Computed values

Compound  Symmetry  System  Method  Remark  Result  experiment
Ni(001) deposited on AlF3(11−20)  -  -  r2SCAN+rVV10  -  interface spacing 2.09 Å  -
RbScCr2O8  P-3m1  (10-12) slab, terminated by O over O and CrO2  r2SCAN  -  out-of-plane displacement of outer oxygen atoms (positive away from the slab centre) -0.22 Å  -
LaGeBO5  P31  -  r2SCAN  -  298 K rms displacement ⟨u_c²⟩^(1/2) of lanthanum atoms 0.071 Å; √⟨u_⊥c²⟩ of La at 298 K 0.072 Å; 298 K rms displacement ⟨u_c²⟩^(1/2) of germanium atoms 0.058 Å; √⟨u_⊥c²⟩ of Ge at 298 K 0.067 Å; 298 K rms displacement ⟨u_c²⟩^(1/2) of boron atoms 0.066 Å; √⟨u_⊥c²⟩ of B at 298 K 0.072 Å  -
AgNi2AlO4  I-42m  +2.4% biaxial (110) strain at constant perpendicular cell length  r2SCAN  -  wavenumber of the lowest-lying optical phonon at the Brillouin zone centre (negative if imaginary) 68.75 cm-1  -
ordered Hf0.25Zr0.75S2  R-3m  -  r2SCAN+SOC  The undoped crystal's own electrons and holes change the coefficient by 10 μV/K or more up to 10¹⁸ per cm³ at 900 K, and the second set's often at heavier doping and lower temperature too. Those values hang on the gap, and on giving electrons and holes the same relaxation time. r2SCAN usually makes a gap too narrow. HSE06 gives these bands a gap of 1.60 eV  undoped electrical conductivity over relaxation time at 600 K 0.00026 ×10¹⁸ per Ω m s; undoped electrical conductivity over relaxation time at 900 K 0.018 ×10¹⁸ per Ω m s  -
Ba11InSb9  Iba2  -  r2SCAN+rVV10  -  energy above the hull (EAH) 0.0 meV/atom; cohesive energy (E_coh) 3.76 eV/atom; theoretical density 5.48 g cm⁻³; formation energy per atom including spin-orbit coupling -1.276 eV/atom  -
alunite (KAl3(SO4)2(OH)6)  -  -  r2SCAN  -  G (polycrystalline average) 52.2 GPa; effective isotropic Young modulus Y 123 GPa; Poisson's ratio of a randomly oriented polycrystal 0.180; elastic stiffness coefficient c11 192 GPa; elastic stiffness coefficient c12 49.4 GPa; elastic stiffness coefficient c13 25.4 GPa  -
InGaZnO4  R3m  +0.5% (10-10) biaxial strain  HSE06  -  unit cell dimension c 25.98 Å; theoretical density 6.325 g cm⁻³; nearest-neighbor distance averaged over all atoms 1.990 Å; shortest O nearest-neighbour distance 1.911 Å; maximum distance from O to its first-shell neighbors 2.197 Å; relative change in the (10-10) interplanar spacing -0.511 %  InGaZnO4 (R-3m): density 6.1 g/cm³ (single crystal, epitaxial film, X-ray reflectivity)
Gd2InSbO7  Imma  -  r2SCAN  -  main component Vzz of the EFG tensor at In 10.9 ×10²¹ V/m²; asymmetry parameter of the electric field gradient at In 0.71; absolute value of the nuclear quadrupole coupling constant of indium 204 MHz; highest zero-field quadrupole resonance frequency of the In nuclei 32.6 MHz; main component Vzz of the EFG tensor at Sb 11.7 ×10²¹ V/m²; asymmetry parameter of the electric field gradient at Sb 0.37  -
TaPd3Au4  C2/m  -  r2SCAN  -  unscreened Drude ħω_p 3.79 eV; minimum unscreened ħω_p over polarizations 3.17 eV; solar absorptance αs (opaque) 39 %; visible light transmittance of a 10 nm film 14 %; width of the energy range where the principal components of Re ε differ in sign 0.00 eV; ⟨ε2^inter⟩ (800–2500 nm) 41  -
InGa2Sb3  Cc  -  r2SCAN+SOC  The undoped crystal's own electrons and holes change the coefficient by 10 μV/K or more up to 10¹⁸ per cm³ at 300 K, up to 10¹⁹ at 600 K and up to 10¹⁹ at 900 K, and the second set's often at heavier doping and lower temperature too. Those values, of which some even have their sign reversed, hang on the gap, and on giving electrons and holes the same relaxation time. r2SCAN usually makes a gap too narrow. HSE06 gives these bands a gap of 0.40 eV  undoped electrical conductivity over relaxation time along the third principal axis at 300 K 0.081 ×10¹⁸ per Ω m s; undoped electrical conductivity over relaxation time along the third principal axis at 600 K 0.45 ×10¹⁸ per Ω m s; undoped electrical conductivity over relaxation time along the third principal axis at 900 K 1.1 ×10¹⁸ per Ω m s  -
Sc2NiIrAl4  Amm2  -  r2SCAN  -  optical reflectivity R at 450 nm 48 %; optical reflectivity R at 550 nm 51 %; optical reflectivity R at 633 nm 54 %; optical reflectivity R at 650 nm 55 %  -
Bi2RuO5  R-3m  -  r2SCAN+rVV10  -  net magnetic moment μ 0.00 μ_B/atom  -
C11H8IN3O  P-1  -  r2SCAN+rVV10  -  average QTAIM atomic volume of C 9.5 Å^3; average QTAIM atomic volume of H 5.6 Å^3; average QTAIM atomic volume of O 16.6 Å^3; average QTAIM atomic volume of N 15.0 Å^3; average QTAIM atomic volume of I 44.9 Å^3  -
Rb2IrBr2Cl4  I4/mmm  -  r2SCAN+rVV10  -  ε2 at 3 eV excluding the intraband (Drude) term 0.27; ε2 at 5 eV excluding the intraband (Drude) term 1.1  -
Cu6SnWSe8  F-43m  vacancy on the tin sublattice  r2SCAN with HSE06 band edges  -  spectral width of the emission at T = 300 K (h⁺ capture, initial q = +1) 0.22 eV  -